| compound | symmetry | functional | result |
|---|---|---|---|
| In$_{5}$N$_{4}$P | R3m | PET-OMat-S (machine-learned potential) | conventional cell volume (hexagonal axes) 535.9 Å³; number of formula units Z 3 |
| PdMnTl$_{2}$F$_{6}$ | P4/mmm | r2SCAN+U | conventional cell volume 155.7 Å³; number of atoms in the cell 10 |
| InMgHo | P$\bar{6}$2m | DFT-r2SCAN | conventional cell volume (Z = 3) 224.2 Å³ |
| Ge$_{3}$Se$_{4}$ | C2/m | PET-OMAD-S (machine-learned potential) | cell volume 312.7 Å³; number of atoms in the cell 14 |